We ran EAM (force field) on CoNi in P4/mmm and found that its unit cell volume (6 atoms) is 67.91 Å³.
We ran r²SCAN+rVV10 on Se6Br2 in C2 and found that its cell volume is 456.3 Å³, its number of formula units Z is 2 and its volume per atom is 28.52 Å³.